DFT results

| Formula | Symmetry | Theory | Result |
|---|---|---|---|
| CdIn$_{2}$SnP$_{4}$ | P$\bar{4}$2m, No. 111 | r²SCAN+rVV10 | unit cell volume (Z = 1) 202.6 Å³ |
| Zn$_{3}$STe$_{2}$ | Cc, No. 9 | Stillinger-Weber (force field) | unit cell volume 609.9 Å³; number of formula units Z 4 |
| SrNbO$_{3}$ | Imma, No. 74 | DFT (r2SCAN) | unit cell volume (Z = 4) 261.9 Å³; volume per atom 13.10 Å³ |
| ordered Zn$_{0.75}$Cd$_{0.25}$S | P$\bar{4}$3m, No. 215 | DFT-LDA | unit cell volume (8 atoms) 159.3 Å³ |
| In$_{2}$SnSe | Pmn2$_{1}$, No. 31 | DFT (PBEsol) | unit cell volume 257.4 Å³; number of atoms in the cell 8; volume per atom 32.17 Å³ |
| Ag$_{8}$Pb | I4/mmm, No. 139 | DFT (r2SCAN) | unit cell volume 332.8 Å³; number of formula units Z 2 |
| Y$_{2}$Ag$_{4}$GaSi$_{3}$ | Amm2, No. 38 | HSEsol | unit cell volume (Z = 2) 363.3 Å³ |
| Cd$_{2}$Si | Fm$\bar{3}$m, No. 225 | DFT-LDA | unit cell volume 250.7 Å³; number of atoms in the cell 12 |
| Li$_{4}$MgP$_{2}$ | Pmm2, No. 25 | DFT (r2SCAN) | unit cell volume 107.7 Å³; number of atoms in the cell 7; volume per atom 15.38 Å³ |
| Zr$_{3}$Pd$_{3}$Zn$_{2}$Al | Amm2, No. 38 | DFT (r2SCAN) | unit cell volume 312.8 Å³; number of atoms in the cell 18 |
| C14H14Cl2N2O4Zn | C2/c | r²SCAN+rVV10 | unit cell volume 1595 Å³; number of formula units Z 4 |
| PdAuSn$_{6}$ | R$\bar{3}$, No. 148 | DFT (PBEsol) | unit cell volume (hexagonal axes) 583.2 Å³; number of atoms in the cell 24 |
| Ba$_{2}$ZnN$_{2}$ | I4/mmm, No. 139 | PET-OMAD-S (machine-learned potential) | unit cell volume (Z = 2) 218.9 Å³; volume per atom 21.89 Å³ |
| HfTi3Zr4N2 | Fmmm | PET-MAD-S 1.6 (machine-learned potential) | unit cell volume (40 atoms) 674.4 Å³ |
| TaNb$_{3}$Cr$_{4}$B$_{8}$ | Cm, No. 8 | DFT (r2SCAN) | unit cell volume 315.9 Å³; number of formula units Z 2 |
| B1 LaAs | - | MACE-MPA-0 (machine-learned potential) | unit cell volume (Z = 4) 238.7 Å³ |